Q: What does r²SCAN give for the (110) surface plane of ZrTaRu₂ (space group P4/mmm, tetragonal)?
A: The WF is 4.27 eV.

Q: What does r²SCAN give for TaCo₃ (space group R3̄m, rhombohedral)?
A: The max. phonon frequency is 292 1/cm, the phonon band center is 192 1/cm, the θD (from mean phonon frequency) is 369 K, the max. phononic bandgap width is 0 1/cm, the vibrational energy at 0 K is 35.7 meV/atom and the specific isochoric heat capacity cv at T = 298 K is 0.258 kJ/(kg K).

Task: estimate the LDA result for 1T-zirconium ditelluride (+1.5% axial strain in the [11̄00] direction).
Answer: lowest zone-centre optic mode frequency (negative when imaginary) 103.5 1/cm

Q: What does r²SCAN give for WFe₄Pd (space group F4̄3m, cubic)?
A: The ratio of absorption cross-section to particle volume for a small sphere suspended in water at wavelengths of 400 to 700 nm is 11 μm²/μm³ and the ratio of absorption cross-section to particle volume for a small sphere suspended in water at wavelengths of 700 to 1350 nm is 3.6 μm²/μm³.